We ran r2SCAN on M'-lutetium tantalate and found that its energy above the convex hull is 0.0 meV/atom, its cohesive energy E_c is 7.47 eV atom⁻¹, its density is 9.77 g cm⁻³ and its formation energy with SOC is -3.519 eV atom⁻¹. In experiments on LuTaO4 (phase not stated), the density is 9.75 g/cm³.
When CsRbIn2Br8 in I-4 is calculated with r2SCAN+rVV10, the energy above the convex hull is 37 meV/atom, the cohesive energy E_c is 2.92 eV atom⁻¹ and the density is 3.93 g cm⁻³.
When Ba2GdTaO6 (barium gadolinium tantalate) in Fm-3m is calculated with r2SCAN, the energy above the convex hull is 0.0 meV/atom, the cohesive energy E_c is 6.73 eV atom⁻¹, the density is 7.61 g cm⁻³ and the formation energy with SOC is -3.420 eV atom⁻¹.
When Rb2Fe2O9As2 in Pnma is calculated with r2SCAN+U, the energy above the convex hull is 0.0 meV/atom and the density is 4.12 g cm⁻³.
When Li3Ga(BO3)2 in P-1 is calculated with r2SCAN, the energy above the convex hull is 14 meV/atom, the cohesive energy E_c is 5.52 eV atom⁻¹ and the density is 2.97 g cm⁻³.
When MoW3Te6Se2 in P-6m2 is calculated with r2SCAN+rVV10, the energy above the convex hull is 59 meV/atom, the cohesive energy E_c is 4.53 eV atom⁻¹, the density is 8.94 g cm⁻³ and the formation energy with SOC is -0.205 eV atom⁻¹.
We ran r2SCAN+U on CrRbF6 in R-3 and found that its energy above the convex hull is 0.0 meV/atom and its density is 3.49 g cm⁻³.
When CrK2H5 in P4/mmm is calculated with r2SCAN, the energy above the convex hull is 0.0 meV/atom, the cohesive energy E_c is 2.37 eV atom⁻¹ and the density is 1.76 g cm⁻³.